Simulation summary

| Formula | Functional | Remark | Cahill-Pohl minimum thermal conductivity at 300 K [W/(m K)] | Cahill-Pohl minimum thermal conductivity at high temperature [W/(m K)] | Longitudinal speed of sound [km/s] | Transverse speed of sound [km/s] |
|---|---|---|---|---|---|---|
| amorphous In0.47Ga0.37Zn0.16O1.42 | r²SCAN+rVV10 | a learned potential made the glass | 0.91 | 1.0 | 4.92 | 2.50 |